1. Cd2HgBe2Te5 (space group R3m): hybrid DFT (HSE06) conventional cell volume (hexagonal axes, 30 atoms) 897.9 Å³
2. Fe2Pd5Pt4 (space group P2/m): DFT (r2SCAN) conventional cell volume 164.3 Å³, number of formula units Z 1
3. Rb2HgO2 (space group I4/mmm): MACE-MPA-0 (machine-learned potential) conventional cell volume (Z = 2) 257.0 Å³, volume per atom 25.70 Å³
4. Ba2SnTe3 (space group C2/c): DFT (PBEsol) conventional cell volume (24 atoms) 939.0 Å³
5. Bi2MgSnO6 (space group R3): DFT (r2SCAN) conventional cell volume (hexagonal axes) 400.5 Å³, number of atoms in the cell 30
6. NaLiTaNbO6 (space group C2): DFT (PBE) conventional cell volume 267.5 Å³, number of atoms in the cell 20, volume per atom 13.37 Å³
7. PdGa7 (space group Fm-3m): DFT (PBEsol) conventional cell volume 526.6 Å³, number of formula units Z 4
8. Ti2PtSi2 (space group C2/m): PET-MAD-S 1.6 (machine-learned potential) conventional cell volume 149.5 Å³, number of atoms in the cell 10
9. SnSi8C (space group R3m): hybrid DFT (HSE06) conventional cell volume (hexagonal axes, 30 atoms) 580.3 Å³
10. CsHg2AlTe4 (space group P3121): DFT (r2SCAN) conventional cell volume 939.6 Å³, number of formula units Z 3
11. Sc2Co4BCSi2 (space group Amm2): DFT (LDA) conventional cell volume 219.0 Å³, number of formula units Z 2
12. Ba2LaTaO6 (space group R-3): DFT (r2SCAN) conventional cell volume (hexagonal axes) 486.0 Å³, number of formula units Z 3
13. MgY4Ga3 (space group P4/mmm): DFT (LDA) conventional cell volume (Z = 1) 175.6 Å³
14. Cd8Zn3PtTe12 (space group P1): r²SCAN+rVV10 conventional cell volume 770.9 Å³, number of atoms in the cell 24
15. CaFePtSi2 (space group I-4m2): MACE-MPA-0 (machine-learned potential) conventional cell volume 164.8 Å³, number of formula units Z 2
16. InBAsP (space group Pmm2): DFT (LDA) conventional cell volume (4 atoms) 73.40 Å³
17. Mg2NF (space group R-3m): PET-MAD-S 1.6 (machine-learned potential) conventional cell volume (hexagonal axes) 131.3 Å³, number of atoms in the cell 12
18. TiPtAg (space group P2/m): EAM (force field) conventional cell volume 98.43 Å³, number of formula units Z 2
19. Cr3Ni3Pd (space group Imm2): DFT (r2SCAN) conventional cell volume 172.9 Å³, number of formula units Z 2
20. Sc2Si4O11 (space group P-1): MACE-MPA-0+D3(BJ) (machine-learned potential) conventional cell volume 246.3 Å³, number of formula units Z 1
21. CaPtGa (space group Pnma): DFT (PBEsol) conventional cell volume (Z = 4) 232.9 Å³
22. MgCd2ZnSe4 (space group P1): PET-OMat-S (machine-learned potential) conventional cell volume 440.2 Å³, number of formula units Z 2, volume per atom 27.51 Å³
23. Li2O (space group Fm-3m): PBE0 conventional cell volume (12 atoms) 95.28 Å³, volume per atom 7.940 Å³
24. LiAgIn2 (space group F-43m): PET-MAD-S 1.6 (machine-learned potential) conventional cell volume 321.9 Å³, number of formula units Z 4, volume per atom 20.12 Å³
25. ordered Al0.5In0.5N (space group Cm): DFT (r2SCAN) conventional cell volume (16 atoms) 205.1 Å³
26. TaSi5Ge6 (space group P-4m2): vdW-DF conventional cell volume 288.3 Å³, number of formula units Z 1, volume per atom 24.03 Å³
27. HfTiOS (space group R3m): DFT (PBEsol) conventional cell volume (hexagonal axes, 12 atoms) 155.3 Å³
28. Co3AlB (space group Pm-3m): DFT (r2SCAN) conventional cell volume (5 atoms) 52.65 Å³, volume per atom 10.53 Å³
29. In3AlAs4 (space group Pmm2): MACE-MPA-0 (machine-learned potential) conventional cell volume 223.6 Å³, number of formula units Z 1
30. Sc2AsN (space group P4/mmm): DFT (r2SCAN) conventional cell volume 65.11 Å³, number of atoms in the cell 4
31. Hf2PdZn (space group P4/mmm): MACE-MPA-0 (machine-learned potential) conventional cell volume (Z = 1) 72.81 Å³
32. BaPb2Te3 (space group P-3m1): hybrid DFT (HSE06) conventional cell volume 224.9 Å³, number of formula units Z 1